Simulation summary

ε-GaSe(0001)/rhombohedral SbI₃(0001) junction by r²SCAN+rVV10 -> work of separation 0.199 J/m², shortest distance across 3.75 Å, interface dipole -0.0398 eV